First-principles data

With r2SCAN, we obtain for CaO4Y2 (Fd-3m) an electron Fröhlich parameter α_e of 2.48, an e⁻ polaron binding energy of 180 meV, a m*_pol (electron) of 1.2 mₑ, a hole Fröhlich coupling constant of 4.26, a polaron binding energy for holes of 318 meV and a h⁺ polaron eff. mass of 6.2 mₑ.